r²SCAN + spin-orbit coupling gives SrCa(CO<sub>3</sub>)<sub>2</sub> in C2/c, No. 15 a r2SCAN gap with the coupling of 5.43 eV.